DFT results

With r²SCAN+rVV10, we obtain for the 2D heterostructure MoTeSe/PtSeTe a binding energy between the layers of 16.07 meV/Å², a separation between the two sheets of 3.678 Å and a potential step due to the interface dipole of 0.114 eV.